Task: estimate the HSE06 + spin-orbit coupling result for MoSBr in F-43m.
Answer: intrinsic Seebeck coefficient at 900 K -958 μV K⁻¹

Q: What does HSE06 + spin-orbit coupling give for cubic perovskite cesium tin chloride?
A: The intrinsic Seebeck coefficient at 600 K is 297 μV K⁻¹ and the intrinsic Seebeck coefficient at 900 K is 222 μV K⁻¹.

Task: estimate the r2SCAN + spin-orbit coupling result for AgGeSiP3 in Cm (remark: The undoped crystal's own electrons and holes change the coefficient by 10 μV/K or more up to 10²⁰ per cm³ at 300 K, up to 10²⁰ at 600 K and up to 10²⁰ at 900 K, and the second set's often at heavier doping and lower temperature too. Those values, of which some even have their sign reversed, hang on the overlap, and on giving electrons and holes the same relaxation time. r2SCAN can close a real gap. HSE06 gives these bands a gap of 0.31 eV).
Answer: intrinsic Seebeck coefficient at 300 K -34 μV K⁻¹, intrinsic Seebeck coefficient at 600 K -51 μV K⁻¹ and intrinsic Seebeck coefficient at 900 K -60 μV K⁻¹

Task: estimate the r2SCAN + spin-orbit coupling result for Pd3S in Cmcm (remark: The undoped crystal's own electrons and holes change the coefficient by 10 μV/K or more up to 10²¹ per cm³ at 300 K, up to 10²¹ at 600 K and up to 10²¹ at 900 K, and the second set's often at heavier doping and lower temperature too. Those values, of which some even have their sign reversed, hang on the overlap, and on giving electrons and holes the same relaxation time. r2SCAN can close a real gap. HSE06 gives these bands no gap).
Answer: Seebeck coefficient along a at zero doping and T = 300 K 2 μV K⁻¹, Seebeck coefficient along a at zero doping and T = 600 K -1 μV K⁻¹, Seebeck coefficient along a at zero doping and T = 900 K -5 μV K⁻¹, Seebeck coefficient S_b of the undoped material at 300 K 6 μV K⁻¹, Seebeck coefficient S_b of the undoped material at 600 K -5 μV K⁻¹ and Seebeck coefficient S_b of the undoped material at 900 K -17 μV K⁻¹